Calculated properties

compound & space group & system & method & remark & result \\
\hline
In2GeTe & I-42d & at 600 K & r2SCAN+rVV10 & - & median free path ℓ of the phonons that carry heat 41 nm; median group speed of heat-conducting phonon modes 1.7 km s⁻¹; median lifetime of heat-carrying phonons 24 ps \\
FeH$_2$O$_6$P$_2$Rb & P6$_3$mc, no. 186 & - & r2SCAN+U and HSE06 & - & high-frequency dielectric constant 2.81; vibrational part of the static dielectric constant 4.58; refraction index 1.68; Δn 0.141; normal-incidence reflectivity from ε$_∞$ 0.064; α$_e$ 14.2 Å³ per formula unit \\
gadolinium pyrosilicate (Gd$_2$Si$_2$O$_7$) & Pnma, no. 62 & - & r2SCAN+U ΔSCF, scaled to measurement & - & estimated lowest 4f→5d absorption energy of Ce³⁺ 3.78 eV \\
crystalline Ni3Al on amorphous Al2O3 with 4.5 O/nm² between them & - & - & r2SCAN with HSE06 band edges & a learned potential made the glass; doubtful & Schottky barrier to the valence band 3.143 eV \\
B$_3$NP$_2$ & Cmcm, no. 63 & - & r²SCAN & doubtful: it includes the strain energy of another functional's geometry & heat of formation -0.35 eV atom⁻¹ \\
Cr$_5$Fe & Cmmm, no. 65 & - & PET-OMat-S (machine-learned potential) & - & softest optical mode frequency at q = 0 (negative if unstable) 166.5 cm^-1 \\
NaCuHfSe3 & Pnma & - & r²SCAN & - & distance to the convex hull 0.0 meV/atom; cohesive energy 4.38 eV atom⁻¹; mass density 6.24 g/cm^3; spin-orbit-corrected formation energy per atom -1.228 eV atom⁻¹ \\
FeZn$_3$ & Pm-3m, no. 221 & - & r²SCAN & - & slope of ln(magnetic moment) vs. ln(volume) 1.03; bulk modulus 119 GPa \\
AuAlS2 & R-3m & +1% biaxial strain in the (0001) plane & PBEsol+D3(BJ) & - & computed E$_g$ (direct) 2.033 eV \\
Er$_2$O$_4$SeSi & Pbcm, no. 57 & calculated at 600 K & r²SCAN & - & third- to second-order force ratio F$_3$/F$_2$ in percent at classical thermal displacements 20; percentage contribution of four-phonon processes to the scattering of heat-carrying phonons 9; 100 × κ$_C$/(κ$_P$ + κ$_C$) 24 \\
Sb4SiTe7 & P-3m1 & electrons & r2SCAN with spin–orbit coupling & The undoped crystal's own electrons and holes change the coefficient by 10 μV/K or more up to 10¹⁹ per cm³ at 300 K, up to 10¹⁹ at 600 K and up to 10²⁰ at 900 K, and the second set's often at heavier doping and lower temperature too. Those values, of which some even have their sign reversed, hang on the gap, and on giving electrons and holes the same relaxation time. r2SCAN usually makes a gap too narrow. HSE06 gives these bands a gap of 0.08 eV & Seebeck coefficient at 600 K and a carrier concentration of 1e+21 cm⁻³ -79 uV/K \\
Ga$_2$SeTe$_2$ & R3m, no. 160 & - & BEEF-vdW & doubtful: it includes the strain energy of another functional's geometry & heat of formation -0.20 eV atom⁻¹ \\
barium antimonate (BaSb$_2$O$_6$) & P-31m, no. 162 & - & Boltzmann equation in the hybrid HSE06 & - & wave-like tunneling fraction of κ$_L$ at 300 K from the Boltzmann transport equation with HSE06 2.28 %; κ$_L$,max/κ$_L$,min at 300 K (HSE06, BTE) 2.82; smallest principal value of the HSE06 BTE lattice thermal conductivity tensor at 300 K 3.85 W/m·K; average phonon linewidth as a percentage of frequency at 300 K from a BTE calculation at the HSE06 level 0.90 %; average lattice thermal conductivity at 300 K (HSE06) 8.53 W/m·K \\
BaMgOPo & P63mc & +3% biaxial strain in the (0001) plane, other dimensions held & HISS+SOC & - & computed bandgap energy 2.01 eV \\
Cu$_2$In & Fd-3m, no. 227 & - & PBEsol+D3 & - & DOS within ~0.2 eV of E$_F$ 0.237 states/eV per atom \\
BiO$_{13}$P$_3$Sr$_4$ & P2$_1$/m, no. 11 & - & r²SCAN & - & average Bader charge of Sr 1.68 e; average Bader charge of Bi 1.99 e; average Bader charge of P 3.86 e; average Bader charge of O -1.56 e \\
Mn$_3$Rh$_5$ & Amm2, no. 38 & - & r2SCAN with spin–orbit coupling & - & magnetic hardness parameter κ 1.75; theoretical limit of the magnetic energy product (BH)_max 25 kJ/m³; spin-only saturation magnetization μ₀M_s 0.35 T \\
BaSrCaFeO6 & F-43m & Mg substituting for Ca, 1 in 4 & r²SCAN & - & DOS within ~0.4 eV of E$_F$ 0.347 states/eV per atom; spin polarization near the Fermi level -85.75 %; total spin moment per cell 16 Bohr magnetons; maximum site-projected spin moment 2.388 Bohr magnetons \\
B20 nickel monosilicide & - & - & r²SCAN & - & energy below which phonons contribute half of the electrical resistivity at 77 K 16 meV \\
NiO$_7$P$_2$Sr & P2$_1$/c, no. 14 & calculated at 300 K & r2SCAN+U & - & phonon thermal conductivity in the a direction inside one 100 nm grain 2.1 W/m·K; b-axis lattice thermal conductivity of a single 100 nm grain 2.1 W/m·K; c-axis lattice thermal conductivity of a single 100 nm grain 1.9 W/m·K \\
ordered BaZr$_{0.5}$Ti$_{0.5}$O$_3$ & Fm-3m, no. 225 & hole carriers & HSE06 with spin–orbit coupling & - & Seebeck coefficient at 900 K and a carrier concentration of 1e+18 cm⁻³ 850 uV/K; Seebeck coefficient at 900 K and a carrier concentration of 1e+19 cm⁻³ 651 uV/K; Seebeck coefficient at 900 K and a carrier concentration of 1e+20 cm⁻³ 453 uV/K; Seebeck coefficient at 900 K and a carrier concentration of 1e+21 cm⁻³ 255 uV/K \\
Zr5Ge0.75Ir2.25 & P63/mcm & random alloy & r²SCAN & - & mean atomic volume 19.6 Å^3/atom \\
FLaSe$_2$ & Pm, no. 6 & - & r2SCAN+rVV10 & - & ratio of bulk to shear moduli (K/G) 3.16; longitudinal acoustic velocity 3.34 km s⁻¹; transverse sound velocity 1.58 km s⁻¹; Debye sound velocity v$_D$ 1.77 km s⁻¹; Debye temperature T$_D$ 180 K; lower limit of lattice thermal conductivity 0.42 W/m·K \\
orthorhombic magnesium germanium nitride & Pna2$_1$, no. 33 & (100) slab, top layer N, then MgGeN & r²SCAN & - & energy of occupied surface states above the valence band maximum 0.85 eV; E$_{CBM}$ − E$_{SS}$ (lowest unoccupied surface state) 0.68 eV; direction-averaged surface stress (tensile positive) -0.8 N/m \\